Simulation summary

Task: estimate the r²SCAN with HSE06 band edges result for lithium incorporated on the calcium sublattice in CaSc2O4 (space group Fd-3m) (at the chemical potential limit most favorable to the defect).
Answer: formation energy with Fermi level at valence band top (charge +1) 2.00 eV, formation energy with Fermi level at valence band top (charge 0) 2.01 eV and formation energy with Fermi level at valence band top (charge -1) 3.07 eV

Task: estimate the r²SCAN with HSE06 band edges result for zirconium incorporated on the scandium sublattice in Sc11Nb3O24 (space group P1) (1a site, fractional coordinates 0.18, 0.36, 0.88, growth limit where the defect forms most readily).
Answer: formation energy with Fermi level at valence band top (charge +1) -3.77 eV and formation energy with Fermi level at valence band top (charge 0) 0.16 eV

Task: estimate the r²SCAN+rVV10 with HSE06 band edges result for oxygen incorporated on the arsenic sublattice in In2AsP (space group I-42d) (at the chemical potential limit most favorable to the defect).
Answer: formation energy with Fermi level at valence band top (charge +1) 1.15 eV, formation energy with Fermi level at valence band top (charge 0) 1.96 eV and formation energy with Fermi level at valence band top (charge -1) 3.06 eV

Q: What does r²SCAN with HSE06 band edges give for Ti vacancy in Ti3W(PO4)6 (space group R3) (site 3a at 0 0 0.22, in the growth that favours it most) (remark: further charges may be stable)?
A: The formation energy with Fermi level at valence band top (charge -2) is 13.26 eV, the formation energy with Fermi level at valence band top (charge -3) is 15.28 eV and the formation energy with Fermi level at valence band top (charge -4) is 17.76 eV.

Task: estimate the r²SCAN+rVV10 with HSE06 band edges result for interstitial H in TlNdS2 (space group R-3m) (in the growth that favours it most).
Answer: formation energy with Fermi level at valence band top (charge +1) 0.92 eV and formation energy with Fermi level at valence band top (charge -1) 2.56 eV

Q: What does r²SCAN with HSE06 band edges give for a fluorine-site vacancy in AgBi4F13 (space group I-4) (Wyckoff position 8g (0.07, 0.36, 0.89), chemical potential limit giving the lowest defect formation energy) (remark: further charges may be stable)?
A: The formation energy with Fermi level at valence band top (charge +1) is -1.37 eV, the formation energy with Fermi level at valence band top (charge 0) is 2.76 eV and the formation energy with Fermi level at valence band top (charge -1) is 6.20 eV.

Q: What does r²SCAN+rVV10 with HSE06 band edges give for nickel incorporated on the indium sublattice in BiInTeS2 (space group P21/m) (at the chemical potential limit most favorable to the defect) (remark: further charges may be stable)?
A: The formation energy with Fermi level at valence band top (charge -3) is 4.86 eV.

Task: estimate the r²SCAN with HSE06 band edges result for iron incorporated on the beryllium sublattice in wurtzite-derived BeSiN2 (at the chemical potential limit most favorable to the defect).
Answer: formation energy with Fermi level at valence band top (charge +2) -0.95 eV, formation energy with Fermi level at valence band top (charge +1) -0.68 eV, formation energy with Fermi level at valence band top (charge 0) 2.03 eV, formation energy with Fermi level at valence band top (charge -1) 6.84 eV and formation energy with Fermi level at valence band top (charge -2) 12.79 eV